Calculated properties

1. cubic KCl(100)/tetragonal PbTiO3(100): r2SCAN+rVV10 ideal work of separation 0.411 J m-2, shortest interatomic distance across the interface 2.59 Å, interface dipole Δ -0.498 eV
2. orthorhombic LaRh(010)/hexagonal ThNi2(10-11): r2SCAN+rVV10 ideal work of separation 1.98 J m-2, shortest interatomic distance across the interface 2.58 Å, contact potential -0.66 eV
3. cubic Cs2ZrCl6(111)/rhombohedral RbPrSe2(0001): r2SCAN+rVV10 ideal work of separation 0.36 J m-2, shortest interatomic distance across the interface 3.25 Å, interface dipole Δ 1.55 eV
4. cubic Gd2O3(110)/trigonal Te(10-10): r2SCAN+rVV10 ideal work of separation 0.525 J m-2, shortest interatomic distance across the interface 2.07 Å, interface dipole Δ -1.20 eV
5. Bi(0001) on TiO2(101) (anatase structure): r2SCAN+rVV10 (remark: this method failed a lab check: a work of adhesion's change between two substrates) ideal work of separation 0.39 J m-2, work of adhesion (capped at twice the metal surface energy) 0.39 J m-2
6. cubic CaTe(100)/orthorhombic KAs(001): r2SCAN+rVV10 ideal work of separation 0.368 J m-2, shortest interatomic distance across the interface 3.21 Å, interface dipole Δ 1.49 eV
7. cubic Co2MnSi(110)/cubic ZnS(110): r2SCAN+rVV10 (remark: this method failed a lab check: work of separation) ideal work of separation 1.59 J m-2
8. hexagonal Ti(0001)/cubic ZrO2(110): r2SCAN+rVV10 (remark: this method failed a lab check: work of separation) ideal work of separation 2.90 J m-2
9. Immm LiC(011) on Fd-3m Si(110), fit 4: r2SCAN+rVV10 ideal work of separation 1.11 J m-2, shortest interatomic distance across the interface 1.83 Å, interface dipole Δ -2.40 eV
10. cubic ScAs(100)/orthorhombic Zr3AlN(010): r2SCAN+rVV10 ideal work of separation 2.53 J m-2, shortest interatomic distance across the interface 2.63 Å, contact potential 0.31 eV
11. Pmmn Ag3Sn(100) on Fm-3m BaF2(111): r2SCAN+rVV10 (remark: this method failed a lab check: work of separation) ideal work of separation 0.398 J m-2
12. cubic Xe(110)/orthorhombic SiB3(010): r2SCAN+rVV10 ideal work of separation 0.144 J m-2, shortest interatomic distance across the interface 3.54 Å, interface dipole Δ -0.329 eV
13. NiSi(011) covered by Mo(110): r2SCAN+rVV10 (remark: this method failed its lab check) ideal work of separation 3.90 J m-2, work of adhesion (capped at twice the metal surface energy) 3.90 J m-2, wetting angle 81 degrees
14. WO3(010) covered by CuPd(110): r2SCAN+rVV10 (remark: this method failed a lab check: a work of adhesion's change between two substrates) ideal work of separation 0.71 J m-2, work of adhesion (capped at twice the metal surface energy) 0.71 J m-2, wetting angle 130 degrees
15. Pm-3m LaMg(110) on F-43m ErAuSn(110): r2SCAN+rVV10 (remark: this method failed a lab check: work of separation) ideal work of separation 2.06 J m-2
16. cubic VN(100)/trigonal HfTe2(0001): r2SCAN+rVV10 ideal work of separation 0.573 J m-2, shortest interatomic distance across the interface 3.01 Å, contact potential -1.08 eV